D019 Ti3In by PET-OMAD-S (machine-learned potential) => volume of the conventional unit cell 139.7 Å³, number of atoms in the cell 8
Eu2Nb2O7 (#227) by DFT (r2SCAN) => volume of the conventional unit cell (Z = 8) 1185 Å³, volume per atom 13.47 Å³
Sc2S2Se (#166) by r2SCAN+D3(BJ) => volume of the conventional unit cell (hexagonal axes) 334.1 Å³, number of atoms in the cell 15
LiSrGaP2 (#14) by DFT (PBE) => volume of the conventional unit cell 427.8 Å³, number of formula units Z 4
HgZn2Te3 (#44) by DFT (r2SCAN) => volume of the conventional unit cell (Z = 2) 367.4 Å³
In5SbTe9 (#157) by SCAN+rVV10 => volume of the conventional unit cell 479.1 Å³, number of atoms in the cell 15, volume per atom 31.94 Å³
HfZr4N4 (#87) by DFT (r2SCAN) => volume of the conventional unit cell (18 atoms) 240.1 Å³
YIrRh2C (P4/mmm) by DFT (PBEsol) => volume of the conventional unit cell (Z = 1) 70.83 Å³
CuZnO2 (#160) by MACE-MPA-0 (machine-learned potential) => volume of the conventional unit cell (hexagonal axes) 145.3 Å³, number of formula units Z 3
NaCl-type AgI by PET-MAD-S 1.6+D3(BJ) (machine-learned potential) => volume of the conventional unit cell 227.0 Å³, number of formula units Z 4, volume per atom 28.37 Å³
Hf6OsTe2 (#189) by DFT (PBEsol) => volume of the conventional unit cell 184.3 Å³, number of formula units Z 1
NbTeSe4 (#14) by vdW-DF3-opt2 => volume of the conventional unit cell 628.3 Å³, number of atoms in the cell 24, volume per atom 26.18 Å³
UPt2Al3 (#191) by DFT (PBEsol) (remark: not the ground state) => volume of the conventional unit cell 102.4 Å³, number of atoms in the cell 6
CoBiO4 (#74) by PBE+U => volume of the conventional unit cell (Z = 4) 331.9 Å³
TiGeO4 (#14) by DFT (PBE) => volume of the conventional unit cell (12 atoms) 122.8 Å³
Zr2AgAuHg4 (#38) by DFT (r2SCAN) => volume of the conventional unit cell 324.5 Å³, number of atoms in the cell 16
Zr2CoNiSi2 (#12) by HSE12s => volume of the conventional unit cell 174.9 Å³, number of atoms in the cell 12
BiSb3Te6 (#166) by r2SCAN+D4 => volume of the conventional unit cell (hexagonal axes, 60 atoms) 2023 Å³, volume per atom 33.72 Å³
Na4C4P3N (Pmm2) by hybrid DFT (HSE06) => volume of the conventional unit cell 251.0 Å³, number of formula units Z 1
alpha-CuInSe2 by SevenNet-l3i5+D3(BJ) (machine-learned potential) => volume of the conventional unit cell (Z = 4) 390.6 Å³
BiInNbTe5 (#1) by r2SCAN+rVV10 => volume of the conventional unit cell (64 atoms) 2115 Å³
BaTl2 (#194) by DFT (r2SCAN) => volume of the conventional unit cell (Z = 2) 207.7 Å³
KCdIrH6 (#216) by hybrid DFT (HSE06) => volume of the conventional unit cell 387.9 Å³, number of atoms in the cell 36, volume per atom 10.77 Å³
SbAsN2O2 (#1) by hybrid DFT (HSE06) => volume of the conventional unit cell (6 atoms) 106.4 Å³
TiAl2 (P-3m1) by MACE-MPA-0 (machine-learned potential) => volume of the conventional unit cell (3 atoms) 48.72 Å³
NaMn2SbS (#99) by DFT (r2SCAN) => volume of the conventional unit cell 125.2 Å³, number of formula units Z 1
KBaYMoO6 (#216) by DFT (r2SCAN) => volume of the conventional unit cell 577.6 Å³, number of formula units Z 4
Hf3ZrO8 (#6) by SevenNet-0+D3(BJ) (machine-learned potential) => volume of the conventional unit cell 119.9 Å³, number of formula units Z 1
Rb2SnCl6 (#148) by PET-OMat-S (machine-learned potential) => volume of the conventional unit cell (hexagonal axes, 27 atoms) 858.6 Å³
TiNiGa (#189) by r2SCAN+rVV10 => volume of the conventional unit cell (Z = 3) 121.2 Å³
Cs3Ca2CuCl9 (#12) by r2SCAN+rVV10 => volume of the conventional unit cell 851.1 Å³, number of formula units Z 2
Sr4AsSe2I (#10) by DFT (PBEsol) => volume of the conventional unit cell 254.0 Å³, number of atoms in the cell 8